Simulation summary

formula, symmetry, method, Drude plasma energy ħΩ_p [eV], Fermi velocity vF (rms) [×10⁵ m/s], ρ0λ product [×10⁻¹⁶ Ω m²], "ħω_p,min [eV]", ħω_p (max) [eV], best-axis ρλ [×10⁻¹⁶ Ω m²]
orthorhombic Al3 Mg1 Zn2, Immm, r²SCAN, 6.30, 9.43, 12.3, 5.85, 6.79, 10.9
orthorhombic Ca1 Mg1 Rh1, Imma, r²SCAN, 4.31, 5.66, 15.6, 3.65, 4.66, 14.0